Simulation summary

Q: What does r2SCAN meta-GGA give for monoclinic Rh3Pt7 [C2/m]?
A: The convex hull distance ΔE_hull is 8 meV per atom, the atomisation energy per atom is 5.63 eV/atom, the electronic DOS g(EF) is 1.34 per eV per atom, the Sommerfeld parameter γ from the bare DOS at EF is 31.7 mJ/(mol K²), the density is 18.63 g/cm3 and the formation energy with SOC is -0.023 eV/atom.

Q: What does r2SCAN meta-GGA give for orthorhombic Y7InS5 [Cmcm]?
A: The convex hull distance ΔE_hull is 3 meV per atom, the atomisation energy per atom is 5.42 eV/atom, the electronic DOS g(EF) is 0.51 per eV per atom, the Sommerfeld parameter γ from the bare DOS at EF is 15.6 mJ/(mol K²) and the density is 4.94 g/cm3.

Q: What does r2SCAN meta-GGA give for Nb2CrFe3 [P63/mmc]?
A: The convex hull distance ΔE_hull is 46 meV per atom, the atomisation energy per atom is 5.04 eV/atom, the electronic DOS g(EF) is 0.70 per eV per atom, the Sommerfeld parameter γ from the bare DOS at EF is 9.90 mJ/(mol K²) and the density is 8.21 g/cm3.

Q: What does r2SCAN+rVV10 give for monoclinic AsP [C2/m]?
A: The convex hull distance ΔE_hull is 65 meV per atom, the atomisation energy per atom is 3.24 eV/atom, the electronic DOS g(EF) is 0.10 per eV per atom, the Sommerfeld parameter γ from the bare DOS at EF is 0.46 mJ/(mol K²) and the density is 4.58 g/cm3.

Task: estimate the r2SCAN meta-GGA result for ScHf2NbN4 [P2/m].
Answer: convex hull distance ΔE_hull 74 meV per atom, atomisation energy per atom 7.11 eV/atom, electronic DOS g(EF) 0.32 per eV per atom, Sommerfeld parameter γ from the bare DOS at EF 6.00 mJ/(mol K²), density 10.12 g/cm3 and formation energy with SOC -1.820 eV/atom

Q: What does r2SCAN meta-GGA give for tetragonal Ti3As [I-4]?
A: The convex hull distance ΔE_hull is 0.0 meV per atom, the atomisation energy per atom is 4.97 eV/atom, the electronic DOS g(EF) is 0.60 per eV per atom, the Sommerfeld parameter γ from the bare DOS at EF is 5.72 mJ/(mol K²) and the density is 5.55 g/cm3.

Task: estimate the r2SCAN meta-GGA result for orthorhombic Sc3InO [Cmcm].
Answer: convex hull distance ΔE_hull 48 meV per atom, atomisation energy per atom 5.03 eV/atom, electronic DOS g(EF) 0.61 per eV per atom, Sommerfeld parameter γ from the bare DOS at EF 7.25 mJ/(mol K²) and density 4.89 g/cm3

Task: estimate the r2SCAN meta-GGA result for tetragonal ScCoRuSi2 [I-4m2].
Answer: convex hull distance ΔE_hull 26 meV per atom, atomisation energy per atom 5.65 eV/atom, electronic DOS g(EF) 0.37 per eV per atom, Sommerfeld parameter γ from the bare DOS at EF 4.40 mJ/(mol K²) and density 5.94 g/cm3

Q: What does r2SCAN meta-GGA give for Ni4CuZn2 [Immm]?
A: The convex hull distance ΔE_hull is 115 meV per atom, the atomisation energy per atom is 3.67 eV/atom, the electronic DOS g(EF) is 0.91 per eV per atom, the Sommerfeld parameter γ from the bare DOS at EF is 14.98 mJ/(mol K²) and the density is 8.83 g/cm3.

Q: What does r2SCAN meta-GGA give for orthorhombic La2Ru3 [Cmce]?
A: The convex hull distance ΔE_hull is 12 meV per atom, the atomisation energy per atom is 5.53 eV/atom, the electronic DOS g(EF) is 0.47 per eV per atom, the Sommerfeld parameter γ from the bare DOS at EF is 5.50 mJ/(mol K²) and the density is 8.78 g/cm3.

Q: What does r2SCAN meta-GGA give for Sr3Au4P2 [C2/m]?
A: The convex hull distance ΔE_hull is 23 meV per atom, the atomisation energy per atom is 3.81 eV/atom, the electronic DOS g(EF) is 0.17 per eV per atom, the Sommerfeld parameter γ from the bare DOS at EF is 3.60 mJ/(mol K²), the density is 8.58 g/cm3 and the formation energy with SOC is -0.949 eV/atom.

Q: What does r2SCAN meta-GGA give for ζ-Cu10Sn3 [P63/m]?
A: The convex hull distance ΔE_hull is 31 meV per atom, the atomisation energy per atom is 3.72 eV/atom, the electronic DOS g(EF) is 0.22 per eV per atom, the Sommerfeld parameter γ from the bare DOS at EF is 6.6 mJ/(mol K²), the density is 9.14 g/cm3 and the formation energy with SOC is 0.033 eV/atom.
Experimentally, Cu10Sn3 (ζ-bronze, P63) has a density of 8.95 g/cm³ (directly measured density).

Q: What does r2SCAN meta-GGA give for tetragonal ordered W0.5Mo0.5Si2 [P4/mmm]?
A: The convex hull distance ΔE_hull is 0.0 meV per atom, the atomisation energy per atom is 5.77 eV/atom, the electronic DOS g(EF) is 0.07 per eV per atom, the Sommerfeld parameter γ from the bare DOS at EF is 0.48 mJ/(mol K²), the density is 8.11 g/cm3 and the formation energy with SOC is -0.380 eV/atom.

Task: estimate the r2SCAN meta-GGA result for tetragonal V2CrRu [P4/mmm].
Answer: convex hull distance ΔE_hull 19 meV per atom, atomisation energy per atom 5.04 eV/atom, electronic DOS g(EF) 0.54 per eV per atom, Sommerfeld parameter γ from the bare DOS at EF 5.08 mJ/(mol K²) and density 8.20 g/cm3

Q: What does r2SCAN meta-GGA give for tetragonal Pt2RhGe [P4/mmm]?
A: The convex hull distance ΔE_hull is 102 meV per atom, the atomisation energy per atom is 5.45 eV/atom, the electronic DOS g(EF) is 0.57 per eV per atom, the Sommerfeld parameter γ from the bare DOS at EF is 5.40 mJ/(mol K²), the density is 16.01 g/cm3 and the formation energy with SOC is -0.259 eV/atom.

Task: estimate the r2SCAN meta-GGA result for W2B3 [Imm2].
Answer: convex hull distance ΔE_hull 73 meV per atom, atomisation energy per atom 7.20 eV/atom, electronic DOS g(EF) 0.25 per eV per atom, Sommerfeld parameter γ from the bare DOS at EF 2.95 mJ/(mol K²), density 13.7 g/cm3 and formation energy with SOC -0.275 eV/atom

Q: What does r2SCAN meta-GGA give for orthorhombic CsAuPb2 [Cmcm]?
A: The convex hull distance ΔE_hull is 0.0 meV per atom, the atomisation energy per atom is 2.75 eV/atom, the electronic DOS g(EF) is 0.25 per eV per atom, the Sommerfeld parameter γ from the bare DOS at EF is 2.40 mJ/(mol K²), the density is 8.81 g/cm3 and the formation energy with SOC is -0.312 eV/atom.

Q: What does r2SCAN meta-GGA give for tetragonal La3Ag2Au [P4/mmm]?
A: The convex hull distance ΔE_hull is 26 meV per atom, the atomisation energy per atom is 3.95 eV/atom, the electronic DOS g(EF) is 0.76 per eV per atom, the Sommerfeld parameter γ from the bare DOS at EF is 10.74 mJ/(mol K²), the density is 8.36 g/cm3 and the formation energy with SOC is -0.462 eV/atom.

Task: estimate the r2SCAN meta-GGA result for orthorhombic Ca2LaIr [Pnma].
Answer: convex hull distance ΔE_hull 19 meV per atom, atomisation energy per atom 4.23 eV/atom, electronic DOS g(EF) 0.59 per eV per atom, Sommerfeld parameter γ from the bare DOS at EF 5.52 mJ/(mol K²), density 5.55 g/cm3 and formation energy with SOC -0.399 eV/atom

Task: estimate the r2SCAN meta-GGA result for hexagonal YMn6Sn6 [P6/mmm].
Answer: convex hull distance ΔE_hull 4 meV per atom, atomisation energy per atom 3.50 eV/atom, electronic DOS g(EF) 0.63 per eV per atom, Sommerfeld parameter γ from the bare DOS at EF 19.5 mJ/(mol K²), density 7.35 g/cm3 and formation energy with SOC -0.190 eV/atom

Task: estimate the r2SCAN meta-GGA result for orthorhombic Hf2AlSi [Amm2].
Answer: convex hull distance ΔE_hull 51 meV per atom, atomisation energy per atom 5.91 eV/atom, electronic DOS g(EF) 0.47 per eV per atom, Sommerfeld parameter γ from the bare DOS at EF 4.40 mJ/(mol K²), density 9.52 g/cm3 and formation energy with SOC -0.669 eV/atom

Q: What does r2SCAN meta-GGA give for CrNi5Sb [P4/mmm]?
A: The convex hull distance ΔE_hull is 89 meV per atom, the atomisation energy per atom is 4.17 eV/atom, the electronic DOS g(EF) is 0.54 per eV per atom, the Sommerfeld parameter γ from the bare DOS at EF is 8.82 mJ/(mol K²), the density is 8.59 g/cm3 and the formation energy with SOC is 0.018 eV/atom.

Q: What does r2SCAN meta-GGA give for orthorhombic La3CuGe3 [Imm2]?
A: The convex hull distance ΔE_hull is 48 meV per atom, the atomisation energy per atom is 4.73 eV/atom, the electronic DOS g(EF) is 0.46 per eV per atom, the Sommerfeld parameter γ from the bare DOS at EF is 7.63 mJ/(mol K²) and the density is 6.61 g/cm3.

Task: estimate the r2SCAN meta-GGA result for orthorhombic NbCoB3 [Cmcm].
Answer: convex hull distance ΔE_hull 9 meV per atom, atomisation energy per atom 6.51 eV/atom, electronic DOS g(EF) 0.26 per eV per atom, Sommerfeld parameter γ from the bare DOS at EF 3.10 mJ/(mol K²) and density 7.07 g/cm3

Task: estimate the r2SCAN meta-GGA result for Am2ClF6 [C2/m].
Answer: convex hull distance ΔE_hull 89 meV per atom, atomisation energy per atom 4.75 eV/atom, electronic DOS g(EF) 0.50 per eV per atom, Sommerfeld parameter γ from the bare DOS at EF 10.53 mJ/(mol K²), density 7.72 g/cm3 and formation energy with SOC -3.570 eV/atom

Q: What does r2SCAN meta-GGA give for tetragonal Sc2Co5SiB2 [P4/mbm]?
A: The convex hull distance ΔE_hull is 0.0 meV per atom, the atomisation energy per atom is 5.40 eV/atom, the electronic DOS g(EF) is 0.25 per eV per atom, the Sommerfeld parameter γ from the bare DOS at EF is 5.8 mJ/(mol K²) and the density is 6.71 g/cm3.

Q: What does r2SCAN meta-GGA give for tetragonal TaCoNi2 [P4/mmm]?
A: The convex hull distance ΔE_hull is 34 meV per atom, the atomisation energy per atom is 5.73 eV/atom, the electronic DOS g(EF) is 0.14 per eV per atom, the Sommerfeld parameter γ from the bare DOS at EF is 1.32 mJ/(mol K²), the density is 12.5 g/cm3 and the formation energy with SOC is -0.240 eV/atom.

Task: estimate the r2SCAN meta-GGA result for Ir2VGa [P4/mmm].
Answer: convex hull distance ΔE_hull 7 meV per atom, atomisation energy per atom 5.99 eV/atom, electronic DOS g(EF) 0.39 per eV per atom, Sommerfeld parameter γ from the bare DOS at EF 3.64 mJ/(mol K²), density 15.2 g/cm3 and formation energy with SOC -0.535 eV/atom

Task: estimate the r2SCAN+rVV10 result for RaInSb [Pnma].
Answer: convex hull distance ΔE_hull 7 meV per atom, atomisation energy per atom 3.20 eV/atom, electronic DOS g(EF) 0.06 per eV per atom, Sommerfeld parameter γ from the bare DOS at EF 0.39 mJ/(mol K²), density 6.66 g/cm3 and formation energy with SOC -0.832 eV/atom

Task: estimate the r2SCAN meta-GGA result for Ti7Zn2In3 [Fmmm].
Answer: convex hull distance ΔE_hull 54 meV per atom, atomisation energy per atom 3.78 eV/atom, electronic DOS g(EF) 0.54 per eV per atom, Sommerfeld parameter γ from the bare DOS at EF 15.4 mJ/(mol K²) and density 6.29 g/cm3

Task: estimate the r2SCAN meta-GGA result for CoNiZnGe [F-43m].
Answer: convex hull distance ΔE_hull 51 meV per atom, atomisation energy per atom 3.81 eV/atom, electronic DOS g(EF) 0.26 per eV per atom, Sommerfeld parameter γ from the bare DOS at EF 2.44 mJ/(mol K²) and density 8.97 g/cm3

Q: What does r2SCAN meta-GGA give for tetragonal Ag2CuGeSe4 [I-4]?
A: The convex hull distance ΔE_hull is 19 meV per atom, the atomisation energy per atom is 3.19 eV/atom, the electronic DOS g(EF) is 0.79 per eV per atom, the Sommerfeld parameter γ from the bare DOS at EF is 14.88 mJ/(mol K²) and the density is 5.78 g/cm3.